Simulation summary

| compound | space group | method | result |
|---|---|---|---|
| SnIr3O8 | Immm | GGA-PBEsol | unit cell volume 262.8 Å³; number of atoms in the cell 24 |
| MoAu2Cu | P4mm, no. 99 | r²SCAN | unit cell volume 61.85 Å³; number of formula units Z 1 |
| Hf2Sb | P4/nmm, no. 129 | PET-OMat-S (machine-learned potential) | unit cell volume (Z = 2) 134.0 Å³ |
| NaSb | Fd-3m | GGA-PBE | unit cell volume (Z = 8) 451.4 Å³ |